First-principles data

Gd2CdGe2 (P4/mbm, No. 127) was studied in r²SCAN, where its largest atomic magnetic moment equals 7.13 μ_B, its spontaneous magnetization equals 0.00 T, its abs(P(EF)) equals 0.0 % and its magnetic energy difference ΔE = E_other − EFM (lowest-energy other order) equals -13 meV per magnetic atom. W2CoB2 (Immm, No. 71) was studied in GGA-PBE (remark: doubtful: it includes the strain energy of another functional's geometry), where its formation energy per atom equals -0.44 eV/atom.